Calculations on monoclinic ZnSnSe$_{2}$ (space group Cm, monoclinic) with PET-OMAD-S (machine-learned potential) yield a cell volume V of 431.3 Å³, a number of formula units Z of 4 and a volume per atom of 26.96 Å³.
Calculations on tetragonal AgMn$_{3}$N (space group P-4m2, tetragonal) with MACE-MPA-0 (machine-learned potential) (remark: doubtful) yield a cell volume V (Z = 1) of 61.96 Å³.
With r2SCAN+rVV10, we obtain for LuOH (space group R-3m) a cell volume V (hexagonal axes) of 207.9 Å³ and a number of atoms in the cell of 18.
With PET-OMAD-S (machine-learned potential), we obtain for pyrochlore lanthanum stannate a cell volume V (88 atoms) of 1236 Å³.
Calculations on LaPtGe (space group P-6m2) with DFT-r2SCAN yield a cell volume V of 69.00 Å³, a number of atoms in the cell of 3 and a volume per atom of 23.00 Å³.
With DFT-r2SCAN, we obtain for hexagonal PtSrSb (space group P-6m2, hexagonal) a cell volume V of 80.74 Å³ and a number of formula units Z of 1.
With DFT-r2SCAN, we obtain for monoclinic Ga$_{2}$Cu$_{2}$Li$_{4}$Cs$_{4}$Se$_{5}$S$_{3}$ (space group P2, monoclinic) a cell volume V of 1006 Å³ and a number of formula units Z of 2.
Calculations on BaCu2P2 (space group P4/nmm) with OFR2 yield a cell volume V of 177.8 Å³ and a number of atoms in the cell of 10.
With PET-OMAD-S (machine-learned potential), we obtain for In4P3Sb (space group I-42m) a cell volume V of 438.5 Å³, a number of atoms in the cell of 16 and a volume per atom of 27.40 Å³.
Calculations on rhombohedral TaVC$_{2}$ (space group R-3m, rhombohedral) with SevenNet-0 (machine-learned potential) yield a cell volume V (hexagonal axes, Z = 6) of 244.6 Å³.
With DFT-HSE06, we obtain for monoclinic GeO$_{2}$ (germanium(IV) oxide) (space group C2/c, monoclinic) a cell volume V (36 atoms) of 509.0 Å³.
Calculations on ZnLiNaSe2 (space group P3m1) with DFT-r2SCAN yield a cell volume V of 104.7 Å³ and a number of atoms in the cell of 5.
With DFT-r2SCAN, we obtain for orthorhombic W$_{3}$Nb$_{3}$Ta$_{4}$ (space group Amm2, orthorhombic) a cell volume V (20 atoms) of 345.3 Å³ and a volume per atom of 17.27 Å³.
Calculations on hexagonal Pd$_{6}$ZrGe$_{3}$Si$_{3}$ (space group P-6m2, hexagonal) with DFT-PBEsol yield a cell volume V (13 atoms) of 201.1 Å³.
Calculations on rhombohedral GaAl$_{5}$AsP$_{5}$ (space group R3, rhombohedral) with GFN1-xTB (tight binding) yield a cell volume V (hexagonal axes) of 776.7 Å³ and a number of atoms in the cell of 36.
With r2SCAN+rVV10, we obtain for tetragonal PbGa$_{2}$Te (space group I-42d, tetragonal) a cell volume V of 493.9 Å³, a number of formula units Z of 4 and a volume per atom of 30.87 Å³.
With r2SCAN+D4, we obtain for orthorhombic In$_{4}$Ga$_{2}$P$_{3}$Bi$_{3}$ (space group Pmm2, orthorhombic) a cell volume V of 350.4 Å³, a number of formula units Z of 1 and a volume per atom of 29.20 Å³.
Calculations on hexagonal Nb$_{3}$Ta$_{2}$C$_{2}$N$_{3}$ (space group P-6m2, hexagonal) with DFT-r2SCAN yield a cell volume V of 111.0 Å³ and a number of atoms in the cell of 10.
With DFT-r2SCAN, we obtain for MgTiN2 (space group P63/mmc) a cell volume V (Z = 2) of 78.32 Å³.
With DFT-r2SCAN, we obtain for hexagonal MoTiN$_{2}$ (space group P6$_{3}$/mmc, hexagonal) a cell volume V of 77.84 Å³ and a number of atoms in the cell of 8.
With DFT-PBEsol, we obtain for In3Al2NP4 (space group R3m) a cell volume V (hexagonal axes) of 635.5 Å³, a number of atoms in the cell of 30 and a volume per atom of 21.18 Å³.
With rev-vdW-DF2, we obtain for Ga2PBr (space group R3m) a cell volume V (hexagonal axes) of 318.1 Å³, a number of formula units Z of 3 and a volume per atom of 26.51 Å³.
With HSEsol, we obtain for trigonal SnCo$_{3}$Fe$_{2}$ (space group P-3m1, trigonal) a cell volume V of 74.87 Å³ and a number of formula units Z of 1.
With DFT-PBE, we obtain for orthorhombic Mo$_{3}$TiCN (space group Imm2, orthorhombic) a cell volume V of 147.1 Å³ and a number of atoms in the cell of 12.